- In3Ca9O2 in #164: r²SCAN ΔE_f -1.22 eV atom⁻¹
- OsCa2O6 in #147: r2SCAN+D3(BJ)-ATM (remark: doubtful: it includes the strain energy of another functional's geometry) ΔE_f -2.08 eV atom⁻¹
- Mg3Pd4Ga7 in C2/m: r²SCAN ΔE_f -0.45 eV atom⁻¹
- Ca6Si2NH in #14: r²SCAN ΔE_f -0.73 eV atom⁻¹